DFT results

* CoSe in Pmmn, no. 59: r2SCAN with spin–orbit coupling magnetic anisotropy constant 1.88 MJ/m³, magnetic anisotropy energy 0.45 meV per magnetic atom
* Na4(SeO4)2·3H2O in Fdd2, no. 43: r²SCAN hole mass (along a) 12 m_e, hole mass (along c) 24 m_e
* Cu2InAlSe3S in P1, no. 1: r2SCAN shifted to the HSE06 gap calculated onset above band gap 0.06 eV, onset of direct absorption at 10 per μm 2.69 eV, direct absorption at 589 nm 4.9 per μm, efficiency of an ideal solar cell 0.5 μm thick by direct absorption 28.4 %
* MgPt3O6 in Cmmm, (021) surface: r²SCAN (remark: on (021), O next to Pt, H to O and Pt) barrier to splitting adsorbed H2O in the try's functional 0.04 eV, transition-state energy for splitting H2O in the try's functional -1.10 eV
* ZrTiGe in P-62m: r²SCAN permittivity at 633 nm (ε1) -4.0, permittivity at 633 nm (ε2) 18
* LiVH4P4O14 in P-1: r2SCAN+U+rVV10 energy above hull 13 meV/atom, density 2.73 g/cm³
* Zn4Se3S in P-43m, no. 215: r²SCAN mean Bader basin volume (Zn) 14.3 Å³, mean Bader basin volume (Se) 30.4 Å³, mean Bader basin volume (S) 27.1 Å³
* Ac5Np2O12 in P1, no. 1: r2SCAN+U net spin moment (with spin-orbit coupling) 4.72 μB per formula unit
* PbAl2O4 in Ama2, no. 40: r²SCAN elastic constant (C44) 26.0 GPa, elastic constant (C55) 48.2 GPa, elastic constant (C66) 42.3 GPa
* PbGe3Si2N8 in R3m, no. 160: PET-OMat-S (machine-learned potential) lowest optical phonon at the zone centre (negative if imaginary) 135.9 cm⁻¹, mean lattice thermal conductivity at 300 K 10.44 W/(m K), lattice thermal conductivity across the c axis at 300 K 9.623 W/(m K), lattice thermal conductivity along the c axis at 300 K 12.08 W/(m K), mean lattice thermal conductivity at 300 K with a single isotope of each element 10.65 W/(m K)
* CuAl3P2Se2 in P-4m2, no. 115: PET-OMat-S+D3(BJ) (machine-learned potential) elastic constant C44 47.99 GPa, Poisson's ratio (Hill average) 0.300, longitudinal speed of sound in a polycrystal 5.948 km/s, transverse speed of sound in a polycrystal 3.179 km/s, elastic Debye temperature 384.9 K
* Ba2GaSi2O7Cl in P4bm, no. 100: HSE06 Young's modulus in HSE06 131 GPa, shear modulus 51.2 GPa, bulk modulus in HSE06 98 GPa, polycrystalline Poisson's ratio 0.277
* AgBi5Nb4O18 in Cm, no. 8: r²SCAN energy above hull 10 meV/atom, cohesive energy 5.35 eV/atom, density 7.87 g/cm³, formation energy with spin-orbit coupling -2.004 eV/atom
* CaAlTiN3 in Cc, no. 9, temperature: 300: Boltzmann equation in the hybrid HSE06 mean lattice thermal conductivity at 300 K by the Boltzmann equation in HSE06 16.31 W/(m K), lattice thermal conductivity in its worst direction at 300 K by the Boltzmann equation in HSE06 15.25 W/(m K), ratio of the best direction's lattice thermal conductivity to the worst's at 300 K by the Boltzmann equation in HSE06 1.20, mean width of the phonons, as a share of their frequency, at 300 K by the Boltzmann equation in HSE06 0.86 %, share of the lattice thermal conductivity that is tunnelling between modes at 300 K by the Boltzmann equation in HSE06 1.70 %
* Mg2NiH4 in C2/c, electrons: r2SCAN with spin–orbit coupling Seebeck coefficient at 900 K (doping 1e+18 per cm³) -707 μV/K, Seebeck coefficient at 900 K (doping 1e+19 per cm³) -509 μV/K, Seebeck coefficient at 900 K (doping 1e+20 per cm³) -314 μV/K, Seebeck coefficient at 900 K (doping 1e+21 per cm³) -145 μV/K
* La4AuAl12 in Im-3m, no. 229: r²SCAN interband ε2 (0.5 eV) 72, interband ε2 (0.75 eV) 44, interband ε2 (1 eV) 46, interband ε2 (1.25 eV) 38, interband ε2 (1.5 eV) 33, interband ε2 (2 eV) 29
* Y4ScS4 in I4/m, no. 87, In_{Sc}, 1/4 substitution: r²SCAN substitution energy 2.05 eV
* tetragonal SiS2 in I-42d, no. 122, pressure: 3 GPa: rSCAN mean electron mass 0.44 m_e
* SbAs3O4F4 in P1, no. 1: rVV10 lowest optical phonon at the zone centre (negative if imaginary) 47.17 cm⁻¹
* Ge2SeS in Pmc21, no. 26: r²SCAN band edge's slope at 300 K (valence edge at a fixed lattice) 0.14 meV/K, band edge's zero point shift (valence edge at a fixed lattice) 34 meV, band edge's shift at 300 K (valence edge at a fixed lattice) 60 meV
* C26H24N2O6 in P-1, no. 2: r2SCAN+rVV10 hole mass (at 3° from b) 25 m_e
* (20-1) Sn2TeSe3 surface in Pm, no. 6, top layer Sn, then Se, Se, Sn and Te: r2SCAN+rVV10 work function 5.15 eV
* scheelite HfGeO4, +2.4% strain applied along the [100] axis: r²SCAN lowest optical phonon at the zone centre (negative if imaginary) 139.0 cm⁻¹, mean electronic relative permittivity 4.364, long-wavelength refractive index (mean over directions) 2.089
* CuNiO2 in C2/m, no. 12: r2SCAN+U+rVV10 shear modulus 73 GPa, Young's modulus 194 GPa
* koettigite (Zn3(AsO4)2·8H2O), electrons in the conduction band: HSE06 with spin–orbit coupling highest power factor over relaxation time (300 K) 2.8 ×10¹⁰ W/(m K² s), highest power factor over relaxation time (600 K) 7.6 ×10¹⁰ W/(m K² s), highest power factor over relaxation time (900 K) 14 ×10¹⁰ W/(m K² s)
* NaC3O3N3H3Cl in P63/mmc, no. 194: r2SCAN shifted to the HSE06 gap refractive index at 589 nm (across c) 1.76, refractive index at 589 nm (along c) 1.46
* TaSn3Se8 in P-3m1: HSE06+D3(BJ) density of states within about 0.4 eV of the Fermi level 0.161 states/eV per atom
* CsCr3O8 in Pnma, no. 62: HSE06, on the structure from r2SCAN+U electronic permittivity 3.66
* Ca2LuWO6 in C2/m, no. 12: HSE06 (remark: doubtful: the cells may be in different spin or electronic states, so their differences needn't come from the stated change) lowest optical phonon at the zone centre (negative if imaginary) 89.80 cm⁻¹
* In3Sn in Fm-3m, no. 225: r²SCAN volume 26.9 Å³/atom
* ML α-In2Se3 (tetrahedral In down) supported on Al (111): r2SCAN+rVV10 unrelaxed work of separation 0.329 J/m², spacing 3.33 Å, work function of the contact 4.15 eV, change of vacuum level on adding the sheet 1.39 eV
* Rb3AgMo2O8 in P-3m1, no. 164: HSE06 calculated least direct gap 5.06 eV, calculated band gap with spin-orbit coupling 4.93 eV